Simulation summary

crystal, symmetry, method, result
Zn2EuSb2, "P-3m1, No. 164", GGA-PBEsol, cell volume (Z = 1) 126.0 Å³
Cu3TeI, "P-3m1, No. 164", r2SCAN+rVV10, cell volume 220.4 Å³; number of atoms in the cell 10
Hf2SSe2Te, "Pm, No. 6", rev-vdW-DF2, cell volume 154.5 Å³; number of formula units Z 1; volume per atom 25.74 Å³
Ge2Sb2Te5, Cm, GGA-PBE, cell volume 579.1 Å³; number of formula units Z 2
GaIn5P3As3, "P3m1, No. 156", PBEsol+D3(BJ), cell volume 300.6 Å³; number of atoms in the cell 12
Ag4ZrS4, "I-42m, No. 121", r²SCAN, cell volume (Z = 2) 416.9 Å³
R-niobia, -, r²SCAN, cell volume 196.4 Å³; number of formula units Z 2
Ca6SnO8, Fm-3m, GGA-PBEsol, cell volume 855.9 Å³; number of atoms in the cell 60; volume per atom 14.27 Å³